DFT results

Formula  Symmetry  Case  Functional  Result
orthorhombic VAgCs$_2$S$_4$  Fddd, no. 70  -  AM05  calculated smallest valence-to-conduction band separation at the same k-point 1.58 eV
MgFeSi4O10  P4/ncc  -  r2SCAN+U shifted to the HSE06 gap  photon energy hν at the 1 per micron onset of direct absorption 5.52 eV; calculated E$_{onset}$ − E$_g$ 1.09 eV; photon energy hν at the 10 per micron onset of direct absorption 6.32 eV; direct absorption coefficient at 589 nm 0.00 per μm; theoretical maximum power conversion efficiency of a 0.5 μm thick solar cell from direct absorption 0.0 %
ScSbTe3  Pnma  Sb on Te's site, site 4c at 0.29 0.25 0.21, in the growth that favours it most  r2SCAN+rVV10 with HSE06 band edges  defect formation enthalpy with the Fermi energy at midgap 0.52 eV
tetragonal PdRh$_3$Ca$_2$Sb$_4$  P$\bar{4}$m2, no. 115  -  r²SCAN  electron occupation of the 4d subshell per rhodium atom 8.6; E$_F$-referenced center of mass of the occupied Rh 4d partial DOS -2.64 eV; electron occupation of the 4d subshell per palladium atom 9.4; E$_F$-referenced center of mass of the occupied Pd 4d partial DOS -3.47 eV; electron occupation of the 5s subshell per antimony atom 1.6; E$_F$-referenced center of mass of the occupied Sb 5s partial DOS -10.14 eV